Simulation summary

Crystal, Symmetry, Theory, Remark, Total moment μ_tot [μB per formula unit]
Ce1 H2 Ir1 Ni1, P6_3/mmc, r2SCAN meta-GGA, the magnetic order is undecided, 0.96